We ran r²SCAN on Dy₃Ni₂IrZn₃ (space group P-62m) and found that its unit cell volume is 162.1 Å³ and its number of formula units Z is 1.
We ran PBEsol on Al (space group Fm-3m) and found that its unit cell volume (4 atoms) is 64.75 Å³.
When Sc₄Pt₃Ga (space group Im-3m) is calculated with r²SCAN, the volume of the unit cell is 286.6 Å³ and the number of formula units Z is 2.
When Sr₂LiPd₄Sb₃ (space group P-4m2) is calculated with PET-OMAD-S (machine-learned potential), the cell volume is 218.6 Å³, the number of atoms in the cell is 10 and the volume per atom is 21.86 Å³.
We ran PBEsol on Sr₂FeSeO₆ (space group Fm-3m) and found that its cell volume V is 472.0 Å³ and its number of atoms in the cell is 40.
We ran PBE on CuGaBTe₄ (space group I-4) and found that its unit cell volume is 372.0 Å³ and its number of formula units Z is 2.
When Sc4BiSb3 (space group Cmmm) is calculated with AM05, the cell volume (16 atoms) is 398.9 Å³ and the volume per atom is 24.93 Å³.
When Cr₂VO₅ (space group Cc) is calculated with r²SCAN+U, the volume of the unit cell is 320.6 Å³, the number of formula units Z is 4 and the volume per atom is 10.02 Å³.